Simulation summary

## CuMoO3F2 (space group P21/m)
r²SCAN results
remark: without LO-TO splitting
highest zone-center phonon: 978 cm-1

## LaAs<sub>2</sub> (space group Cc)
r2SCAN + spin-orbit coupling results
valence spin splitting: 2 meV
valence spin splitting coefficient α: 0.09 eV Å
conduction spin splitting: 4 meV
conduction spin splitting coefficient α: 0.11 eV Å

## Hf<sub>4</sub>ZnC<sub>2</sub> (space group Cmcm)
r²SCAN results
nearest neighbours (Hf–C): 2.26 Å
nearest neighbours (Hf–Zn): 2.67 Å

## chalcostibite CuSbS<sub>2</sub>, -1.6% uniaxial deformation along [010]
PBEsol results
energy relative to the unstrained cell: 1.388 meV/atom
uniaxial stress, positive in tension: -1.396 GPa

## C<sub>18</sub>H<sub>17</sub>Cl<sub>2</sub>NO<sub>5</sub> (space group P1)
r2SCAN+rVV10 results
bulk over shear modulus: 2.16
longitudinal sound speed: 3.50 km/s
transverse sound speed: 1.87 km/s
mean sound speed: 2.09 km/s
Debye temperature: 289 K
minimum lattice thermal conductivity: 0.87 W/(m K)

## ThO2 (space group Fm-3m)
r²SCAN results
magnetic moment: 0.00 μB/atom

## rhombohedral Y<sub>2</sub>C(0001)/hexagonal MoS<sub>2</sub>(0001) junction
r2SCAN+rVV10 results
shortest distance across: 2.68 Å
interface dipole: -0.975 eV

## SnTeS<sub>4</sub> (space group P2/c)
r²SCAN results
bulk modulus: 22 GPa

## Y<sub>2</sub>RhCuAl<sub>4</sub> (space group Amm2)
r²SCAN results
interband ε2 (0.5 eV): 46
interband ε2 (0.75 eV): 32
interband ε2 (1 eV): 23
interband ε2 (1.25 eV): 30
interband ε2 (1.5 eV): 28
interband ε2 (2 eV): 19

## Ba<sub>2</sub>MnO<sub>3</sub>(0 1 0) slab (space group C2/c), terminated by half a plane of Mn<sub>4</sub>O<sub>2</sub>, with 2 O beneath, from the bulk band edges
r2SCAN+U results
surface ionization energy: 3.25 eV

## IrPd<sub>2</sub>Al<sub>8</sub> (space group C2/m)
r²SCAN results
elastic constant (C46): -7.8 GPa

## a-O$_{60}$Zn$_{20}$Sn$_{20}$, B substituting for Zn, mean over sites, Fermi level at the valence band's top, against α-rhombohedral B and hcp Zn
r²SCAN results
remark: the same calculation in HSE06 failed its lab check; a learned potential made the glass
formation energy (charge +1): -2.87 eV

## AuCrSe<sub>4</sub> (space group P2/m)
r²SCAN results
elastic constant (C44): 33.2 GPa
elastic constant (C55): 27.7 GPa
elastic constant (C66): 33.1 GPa
elastic constant (C15): 3.5 GPa
elastic constant (C25): -17.8 GPa
elastic constant (C35): -5.8 GPa

## LiNiNpS<sub>3</sub> (space group P2<sub>1</sub>/m)
r²SCAN results
quadrupole coupling size (Ni): 14.4 MHz
highest NQR line (Ni): 8.02 MHz

## Mg<sub>4</sub>Sb<sub>2</sub>O<sub>9</sub> (space group P-3c1)
r2SCAN, from the elastic constants results
longitudinal sound speed of a polycrystal: 7.47 km/s
shear sound speed of a polycrystal: 4.28 km/s
Debye temperature from the elastic constants: 641 K

## CdIn2SnP4 (space group I-4), temperature: 300
r2SCAN+rVV10 results
lattice thermal conductivity along c at 300 K by the Boltzmann equation in r2SCAN: 23.93 W/(m K)